{"formula": "I4/mmm Ba4As2O(001)/R-3m Bi2GeTe4(0001) heterojunction", "xc": "r2SCAN+rVV10 with HSE06 band edges", "valence band step from the substrate to the film [eV]": 0.411, "conduction band step from the substrate to the film [eV]": 1.20}
{"formula": "Ba3SnTeS4", "sg": "Cmcm", "xc": "r2SCAN+rVV10", "average phonon frequency of the Ba atoms [cm-1]": 75, "average phonon frequency of the Sn atoms [cm-1]": 160, "average phonon frequency of the Te atoms [cm-1]": 81, "average phonon frequency of the S atoms [cm-1]": 197}